Simulation summary

InMnY4 (C2/m, No. 12) was studied in r2SCAN meta-GGA, where its electrons per atom (filled shells, Y 4d) equals 2.1, its band centre from the Fermi level (filled shells, Y 4d) equals -1.22 eV, its electrons per atom (filled shells, Mn 3d) equals 5.6, its band centre from the Fermi level (filled shells, Mn 3d) equals -2.77 eV, its electrons per atom (filled shells, In 5s) equals 1.2 and its band centre from the Fermi level (filled shells, In 5s) equals -5.61 eV.

Pa2Br8F (Immm) was studied in r2SCAN+rVV10, where its electrons per atom (filled shells, F 2p) equals 5.3 and its band centre from the Fermi level (filled shells, F 2p) equals -7.29 eV.

Within r2SCAN meta-GGA, CoRuIr (Imm2) is found to have an electrons per atom (filled shells, Co 3d) of 7.7, a band centre from the Fermi level (filled shells, Co 3d) of -2.43 eV, an electrons per atom (filled shells, Ru 4d) of 7.2, a band centre from the Fermi level (filled shells, Ru 4d) of -3.35 eV, an electrons per atom (filled shells, Ir 5d) of 7.8 and a band centre from the Fermi level (filled shells, Ir 5d) of -3.97 eV.

Within r2SCAN meta-GGA, Sc3ZrC2Te2 (P3m1) is found to have an electrons per atom (filled shells, Sc 3d) of 1.8, an electrons per atom (filled shells, Zr 4d) of 2.9, an electrons per atom (filled shells, C 2p) of 3.5, a band centre from the Fermi level (filled shells, C 2p) of -2.45 eV, an electrons per atom (filled shells, Te 5s) of 1.7 and a band centre from the Fermi level (filled shells, Te 5s) of -12.00 eV.

Al3Hf2Nb2 (P6/mmm, No. 191) was studied in r2SCAN meta-GGA, where its electrons per atom (filled shells, Hf 5d) equals 3.0, its band centre from the Fermi level (filled shells, Hf 5d) equals -1.96 eV, its electrons per atom (filled shells, Nb 4d) equals 4.3, its band centre from the Fermi level (filled shells, Nb 4d) equals -2.16 eV, its electrons per atom (filled shells, Al 3p) equals 2.3 and its band centre from the Fermi level (filled shells, Al 3p) equals -3.47 eV.

Within r2SCAN+rVV10, K2NaTlCl6 (P21/c) is found to have an electrons per atom (filled shells, K 3p) of 6.0, a band centre from the valence band top (filled shells, K 3p) of -10.85 eV, an electrons per atom (filled shells, Tl 6s) of 1.0, a band centre from the valence band top (filled shells, Tl 6s) of -5.37 eV, an electrons per atom (filled shells, Tl 6p) of 1.3 and an electrons per atom (filled shells, Cl 3p) of 5.6.

Ge2Ni2Pd (Pm, No. 6) was studied in r2SCAN meta-GGA, where its electrons per atom (filled shells, Ni 3d) equals 8.9, its band centre from the Fermi level (filled shells, Ni 3d) equals -2.21 eV, its electrons per atom (filled shells, Pd 4d) equals 9.3, its band centre from the Fermi level (filled shells, Pd 4d) equals -3.80 eV, its electrons per atom (filled shells, Ge 4s) equals 1.5 and its band centre from the Fermi level (filled shells, Ge 4s) equals -9.46 eV.

Within r2SCAN meta-GGA, CO8Rb3V (Cm, No. 8) is found to have an electrons per atom (filled shells, O 2p) of 4.6 and a band centre from the valence band top (filled shells, O 2p) of -3.49 eV.

Within r2SCAN+rVV10, C15H13ClO5 (P-1) is found to have an electrons per atom (filled shells, C 2p) of 2.6, a band centre from the valence band top (filled shells, C 2p) of -5.35 eV, an electrons per atom (filled shells, H 1s) of 0.7, a band centre from the valence band top (filled shells, H 1s) of -5.56 eV, an electrons per atom (filled shells, O 2p) of 4.3 and a band centre from the valence band top (filled shells, O 2p) of -4.69 eV.

L12 CuNi3 was studied in r2SCAN meta-GGA, where its electrons per atom (filled shells, Ni 3d) equals 8.9, its band centre from the Fermi level (filled shells, Ni 3d) equals -1.94 eV, its electrons per atom (filled shells, Cu 3d) equals 9.7 and its band centre from the Fermi level (filled shells, Cu 3d) equals -3.10 eV.

Within r2SCAN meta-GGA, Mg5Pd2Sn4 (Pbam, No. 55) is found to have an electrons per atom (filled shells, Pd 4d) of 9.6, a band centre from the Fermi level (filled shells, Pd 4d) of -3.44 eV, an electrons per atom (filled shells, Sn 5s) of 1.7, a band centre from the Fermi level (filled shells, Sn 5s) of -7.32 eV, an electrons per atom (filled shells, Sn 5p) of 3.4 and a band centre from the Fermi level (filled shells, Sn 5p) of -3.06 eV.

Ni5Pd7 (C2/m, No. 12) was studied in r2SCAN meta-GGA, where its electrons per atom (filled shells, Ni 3d) equals 8.7, its band centre from the Fermi level (filled shells, Ni 3d) equals -2.26 eV, its electrons per atom (filled shells, Pd 4d) equals 9.3 and its band centre from the Fermi level (filled shells, Pd 4d) equals -3.02 eV.

CdF11Np2 (Ibam, No. 72) was studied in r2SCAN+U, where its electrons per atom (filled shells, Cd 4d) equals 9.9, its band centre from the Fermi level (filled shells, Cd 4d) equals -6.86 eV, its electrons per atom (filled shells, Np 6d) equals 1.2, its band centre from the Fermi level (filled shells, Np 6d) equals -4.96 eV, its electrons per atom (filled shells, Np 5f) equals 3.4 and its band centre from the Fermi level (filled shells, Np 5f) equals -2.07 eV.

perovskite CoHoO3 was studied in r2SCAN+U, where its electrons per atom (filled shells, Ho 5d) equals 1.2, its band centre from the valence band top (filled shells, Ho 5d) equals -3.19 eV, its electrons per atom (filled shells, Co 3d) equals 7.1, its band centre from the valence band top (filled shells, Co 3d) equals -2.18 eV, its electrons per atom (filled shells, O 2p) equals 4.9 and its band centre from the valence band top (filled shells, O 2p) equals -2.65 eV.

Zr4CoCu (P4/mcc) was studied in r2SCAN meta-GGA, where its electrons per atom (filled shells, Zr 4d) equals 3.1, its band centre from the Fermi level (filled shells, Zr 4d) equals -1.57 eV, its electrons per atom (filled shells, Co 3d) equals 7.9, its band centre from the Fermi level (filled shells, Co 3d) equals -1.99 eV, its electrons per atom (filled shells, Cu 3d) equals 9.6 and its band centre from the Fermi level (filled shells, Cu 3d) equals -3.64 eV.

Within r2SCAN meta-GGA, Ba8In2P (C2/m) is found to have an electrons per atom (filled shells, Ba 5p) of 6.0, a band centre from the Fermi level (filled shells, Ba 5p) of -14.64 eV, an electrons per atom (filled shells, In 5s) of 1.7, a band centre from the Fermi level (filled shells, In 5s) of -4.97 eV, an electrons per atom (filled shells, In 5p) of 3.3 and a band centre from the Fermi level (filled shells, In 5p) of -0.82 eV.

C5H4N4S (Ibam, No. 72) was studied in r2SCAN+rVV10, where its electrons per atom (filled shells, C 2p) equals 2.4, its band centre from the valence band top (filled shells, C 2p) equals -5.84 eV, its electrons per atom (filled shells, H 1s) equals 0.6, its band centre from the valence band top (filled shells, H 1s) equals -7.53 eV, its electrons per atom (filled shells, N 2p) equals 3.4 and its band centre from the valence band top (filled shells, N 2p) equals -5.43 eV.

Within r2SCAN meta-GGA, Au2PbY2 (P42/mnm, No. 136) is found to have an electrons per atom (filled shells, Y 4d) of 2.1, a band centre from the Fermi level (filled shells, Y 4d) of -2.69 eV, an electrons per atom (filled shells, Au 5d) of 9.6, a band centre from the Fermi level (filled shells, Au 5d) of -5.23 eV, an electrons per atom (filled shells, Pb 6s) of 1.6 and a band centre from the Fermi level (filled shells, Pb 6s) of -8.82 eV.

Within r2SCAN+rVV10, C28H30N4O14S2 (P-1) is found to have an electrons per atom (filled shells, N 2p) of 3.2, a band centre from the valence band top (filled shells, N 2p) of -6.38 eV, an electrons per atom (filled shells, S 3p) of 1.5 and a band centre from the valence band top (filled shells, S 3p) of -6.78 eV.

Mn8ScZr3 (Cm, No. 8) was studied in r2SCAN meta-GGA, where its electrons per atom (filled shells, Sc 3d) equals 1.9, its band centre from the Fermi level (filled shells, Sc 3d) equals -1.56 eV, its electrons per atom (filled shells, Zr 4d) equals 3.3, its band centre from the Fermi level (filled shells, Zr 4d) equals -1.70 eV, its electrons per atom (filled shells, Mn 3d) equals 5.6 and its band centre from the Fermi level (filled shells, Mn 3d) equals -2.85 eV.

K5V3O10 (P41212) was studied in r2SCAN meta-GGA, where its electrons per atom (filled shells, K 3p) equals 6.0, its band centre from the valence band top (filled shells, K 3p) equals -11.31 eV, its electrons per atom (filled shells, V 3d) equals 3.0, its band centre from the valence band top (filled shells, V 3d) equals -2.74 eV, its electrons per atom (filled shells, O 2p) equals 4.9 and its band centre from the valence band top (filled shells, O 2p) equals -1.69 eV.

AgSb2Y (P4/nmm, No. 129) was studied in r2SCAN meta-GGA, where its electrons per atom (filled shells, Sb 5p) equals 3.7 and its band centre from the Fermi level (filled shells, Sb 5p) equals -2.83 eV.

CaIn6Sn (P4/mmm) was studied in r2SCAN meta-GGA, where its electrons per atom (filled shells, In 5s) equals 1.4, its band centre from the Fermi level (filled shells, In 5s) equals -4.69 eV, its electrons per atom (filled shells, In 5p) equals 1.9, its band centre from the Fermi level (filled shells, In 5p) equals -3.19 eV, its electrons per atom (filled shells, Sn 5s) equals 1.6 and its band centre from the Fermi level (filled shells, Sn 5s) equals -6.42 eV.

Within r2SCAN meta-GGA, AgAsO8S2 (R-3, No. 148) is found to have an electrons per atom (filled shells, Ag 4d) of 10, a band centre from the valence band top (filled shells, Ag 4d) of -0.97 eV, an electrons per atom (filled shells, As 4s) of 1.9, a band centre from the valence band top (filled shells, As 4s) of -8.13 eV, an electrons per atom (filled shells, As 4p) of 1.4 and a band centre from the valence band top (filled shells, As 4p) of -6.59 eV.

Within r2SCAN meta-GGA, SbSc6Se5 (C2/m, No. 12) is found to have an electrons per atom (filled shells, Se 4p) of 4.8 and a band centre from the Fermi level (filled shells, Se 4p) of -5.23 eV.

Within r2SCAN+rVV10, CrMn2Na3Te6 (C2/m, No. 12) is found to have an electrons per atom (filled shells, Te 5p) of 4.8 and a band centre from the Fermi level (filled shells, Te 5p) of -2.61 eV.

Within r2SCAN meta-GGA, AlGa12Zn3 (P-1, No. 2) is found to have an electrons per atom (filled shells, Zn 3d) of 9.9, a band centre from the Fermi level (filled shells, Zn 3d) of -7.76 eV, an electrons per atom (filled shells, Ga 4s) of 1.2, a band centre from the Fermi level (filled shells, Ga 4s) of -5.86 eV, an electrons per atom (filled shells, Ga 4p) of 2.1 and a band centre from the Fermi level (filled shells, Ga 4p) of -4.14 eV.

NaGaCr2O8 (C2/m) was studied in r2SCAN meta-GGA, where its electrons per atom (filled shells, O 2p) equals 4.7 and its band centre from the valence band top (filled shells, O 2p) equals -2.26 eV.

Within r2SCAN meta-GGA, GeIr (P63/mmc, No. 194) is found to have an electrons per atom (filled shells, Ir 5d) of 8.1, a band centre from the Fermi level (filled shells, Ir 5d) of -3.06 eV, an electrons per atom (filled shells, Ge 4s) of 1.4, a band centre from the Fermi level (filled shells, Ge 4s) of -9.49 eV, an electrons per atom (filled shells, Ge 4p) of 2.6 and a band centre from the Fermi level (filled shells, Ge 4p) of -4.35 eV.

AuCrSe3Sn (Cmcm, No. 63) was studied in r2SCAN meta-GGA, where its electrons per atom (filled shells, Sn 5p) equals 2.0, its electrons per atom (filled shells, Se 4p) equals 4.6 and its band centre from the Fermi level (filled shells, Se 4p) equals -3.17 eV.

Tl2SrNb6Cl18 (R-3) was studied in r2SCAN meta-GGA, where its electrons per atom (filled shells, Tl 6s) equals 2.0, its band centre from the valence band top (filled shells, Tl 6s) equals -5.21 eV, its electrons per atom (filled shells, Tl 6p) equals 0.6, its electrons per atom (filled shells, Nb 4d) equals 3.8, its band centre from the valence band top (filled shells, Nb 4d) equals -3.18 eV and its electrons per atom (filled shells, Cl 3p) equals 5.4.

Within r2SCAN meta-GGA, Hf6InAl (P4/mmm) is found to have an electrons per atom (filled shells, Al 3p) of 2.4 and a band centre from the Fermi level (filled shells, Al 3p) of -2.65 eV.